r2SCAN+U run on cubic Ra2UHfO6 in Fm-3m finished: electron DOS effective mass = 6.1 m0, NC (300 K) = 3.8e+20 cm⁻³, spacing of the two lowest conduction bands in the spin channel of the CBM = 0.00 eV, hole eff. mass = 6.1 m0, hole DOS effective mass = 5.5 m0, VB effective density of states at 300 K = 3.3e+20 cm⁻³